First-principles data

Task: estimate the GFN1-xTB (tight binding) result for Si5C3Ge2 (I-4m2, #119) (remark: without LO-TO splitting).
Answer: highest zone-center phonon 590 cm⁻¹

Q: What does the study of adsorption in HSE06+D4 (starting from r2SCAN+rVV10's structures) give for a (110)-oriented surface of chalcopyrite ZnSiAs2?
A: The adsorption energy of O by HSE06+D4 is 0.23 eV, the adsorption energy of S by HSE06+D4 is -0.31 eV and the adsorption energy of O less that of S by HSE06+D4 is 0.54 eV.

Task: estimate the DFT (r2SCAN) result for YCuAl3 (Pnma, #62).
Answer: formation energy -0.5 eV per atom

Task: estimate the DFT (r2SCAN) result for Ba4LaTiNb3O15 (P3m1, #156).
Answer: computed band gap 3.1 eV

Task: estimate the HSE06+SOC result for negative charge carriers (e⁻) in HfOSe (P2_13, #198).
Answer: Seebeck coefficient at 900 K (doping 1e+18 per cm³) -756 μV/K, Seebeck coefficient at 900 K (doping 1e+19 per cm³) -558 μV/K, Seebeck coefficient at 900 K (doping 1e+20 per cm³) -361 μV/K and Seebeck coefficient at 900 K (doping 1e+21 per cm³) -172 μV/K

Q: What does r2SCAN+U give for Cs2InPu3O12 (C2/m, #12)?
A: The mean Bader charge (Cs) is 0.93 e, the mean Bader charge (In) is 2.05 e, the mean Bader charge (Pu) is 2.74 e and the mean Bader charge (O) is -1.01 e.

Task: estimate the DFT (PBEsol) result for ordered Sn0.5Ge0.5 (P6_3mc, #186).
Answer: volume 29 Å³ per atom

Task: estimate the PET-OMat-S (machine-learned potential) result for Sc8FeRuCo2 (P2_12_12, #18) (periodic 2/2 multilayer).
Answer: formation energy -0.3 eV per atom

Task: estimate the r2SCAN+U result for FrPuF6 (R-3, #148).
Answer: energy above hull 0.0 meV/atom and density 6.01 g/cm³

Q: What does r2SCAN+rVV10 with HSE06 band edges give for MoS2(0001) [R3m] on LaCuO2(01-12) [R-3m]?
A: The valence offset (film less substrate) is 0.05 eV and the conduction offset (film less substrate) is -2.36 eV.

Task: estimate the r2SCAN+rVV10 with HSE06 band edges result for P63/mmc Ti2GaC(0001) on F-43m GaP(110) (remark: this method failed a lab check: a barrier's change between two metals on one substrate).
Answer: electron barrier 1.06 eV and hole barrier 1.16 eV

Task: estimate the DFT (r2SCAN) result for SrEuMgWO6 (F-43m, #216).
Answer: field gradient Vzz (Sr) 0.00 ×10²¹ V/m², field gradient Vzz (Eu) 0.00 ×10²¹ V/m², field gradient Vzz (Mg) 0.00 ×10²¹ V/m², field gradient Vzz (W) 0.00 ×10²¹ V/m², field gradient Vzz (O) -0.45 ×10²¹ V/m² and field gradient's asymmetry (O) 0.80

Task: estimate the r2SCAN+rVV10 result for BaSrMnSe3 (Cmcm) (remark: elastically unstable).
Answer: elastic constant (C44) -11.5 GPa, elastic constant (C55) 25.9 GPa and elastic constant (C66) 31.5 GPa

Task: estimate the DFT (r2SCAN) result for ZrPd2Zn (Pmmn).
Answer: colour CIELAB (L*) 77, colour CIELAB (a*) 0.00, colour CIELAB (b*) 2 and colour CIELAB (C*) 2

Q: What does r2SCAN+rVV10 give for ScSi(010) [Cmcm] deposited on Cu3NbS4(110) [P-43m] (remark: this method failed a lab check: work of separation)?
A: The work of separation is 1.30 J/m².

Task: estimate the DFT (r2SCAN) result for YNi4Ga (P-6m2, #187).
Answer: unscreened plasma energy of free electrons 3.46 eV, least unscreened plasma energy over polarisations 2.74 eV, lowest plasmon 14.45 eV, plasmonic quality −ε1/ε2 at 633 nm 0.47, sunlight absorbed by an opaque piece 36 % and daylight through a 10 nm film 27 %